Calculated properties

We ran r²SCAN on nickel iron nitride (NiFeN) [P4/mmm, no. 123] and found that its total magnetic moment is 2.9 μB/formula unit.

When nickel manganese sulfide (Ni3MnS4) [P-43m, no. 215] is calculated with r²SCAN, the total magnetic moment per formula unit is 0.8 μB.

When iron platinum selenide (Fe7PtSe16) [R-3, no. 148] is calculated with r²SCAN (remark: the magnetic order is undecided), the magnetic moment is 1.03 μB/formula unit.

We ran r2SCAN+rVV10 on BiRh3S6 [Pnma] and found that its total spin moment is 0.00 μB per formula unit.

We ran PBE on iron tungsten oxide (Fe2W2O9) [I4/m, no. 87] and found that its total magnetic moment per formula unit is 0.00 μB.

When CoTe2 [Pa-3] is calculated with r2SCAN+rVV10, the magnetic moment is 0.97 μB per formula unit.

We ran r²SCAN on Mn3GeC [Pm-3m, no. 221] and found that its total spin moment per formula unit is 0.00 μB.

When HfFe4Al8 [I4/mmm] is calculated with HSE06, the net magnetic moment is 8.11 μB/formula unit.

We ran r²SCAN on intermetallic NbGaAl2 [I4/mmm, no. 139] and found that its net moment per formula unit is 0.00 μB.

We ran r2SCAN+rVV10 on Ta3Sc2CoBa6O18 [P-3m1, no. 164] and found that its total spin moment per formula unit is 0.00 μB.

We ran r²SCAN on nonacobalt octasulfide [Fm-3m, no. 225] and found that its magnetic moment is 0.00 μB/formula unit.

When lutetium tungsten nitride (LuWN3) [Pna21, no. 33] is calculated with r²SCAN, the total spin moment is 0.00 μB per formula unit.

We ran r²SCAN on AgCa2SbO6 [P21/c, no. 14] and found that its total magnetic moment per formula unit is 0.00 μB.

We ran PBEsol on intermetallic FeNiAu2 [P4mm, no. 99] and found that its total magnetic moment is 3.47 μB/formula unit.

When potassium lithium lanthanum chloride (KLi2LaCl6) [P312, no. 149] is calculated with r2SCAN+rVV10, the total magnetic moment per formula unit is 0.00 μB.

We ran optB86b-vdW on Fe5Ru [C2/m] (remark: another spin order may be lower) and found that its magnetic moment is 12.50 μB/formula unit.

When intermetallic MnGa2 [P4/mmm, no. 123] is calculated with PBEsol (remark: other calculations of this phase find no net moment), the magnetic moment is 1.24 μB per formula unit.

When rubidium calcium chloride (Rb3Ca2Cl7) [I4/mmm, no. 139] is calculated with r2SCAN+rVV10, the magnetic moment is 0.00 μB per formula unit.

When Cs2NpCl6 [Fm-3m] is calculated with LDA (remark: another spin order may be lower), the magnetic moment per formula unit is 3.00 μB.

We ran r²SCAN on Rb2FeVF6 [I4/mmm] and found that its magnetic moment per formula unit is 1.0 μB.

We ran PBEsol on intermetallic MnFeCo3Ni3 [Cmmm, no. 65] (remark: another spin order may be lower) and found that its magnetic moment is 10.86 μB/formula unit.

When Hf2TeBr6 [C2/m, no. 12] is calculated with r2SCAN+rVV10, the net moment per formula unit is 0.00 μB.

When cesium bismuth oxide (Cs3BiO4) [P-421c, no. 114] is calculated with PBE, the total spin moment per formula unit is 0.00 μB.

When scandium nickel silicide (Sc4Ni5Si) [P4/m, no. 83] is calculated with r²SCAN, the total spin moment is 0.00 μB per formula unit.